1. Ba2NF [I41/amd]: r²SCAN shifted to the HSE06 gap ordinary index no at 589 nm (E ⊥ c) 2.31, index of refraction along c at a wavelength of 589 nm 2.63
2. KYb(BH4)4 [C2/c]: r²SCAN shifted to the HSE06 gap n (E ∥ b, λ = 589 nm) 1.48, refractive index for 589 nm light polarised at an angle of 14° to the a-axis 1.48, refractive index (589 nm, 14° from c) 1.49
3. ordered Ba3Sb0.5P1.5 [P21/m]: r²SCAN+rVV10 shifted to the HSE06 gap n (E ∥ b, λ = 589 nm) 3.16, refractive index for 589 nm light polarised at an angle of 50° to the a-axis 3.32, refractive index (589 nm, 33° from c) 3.66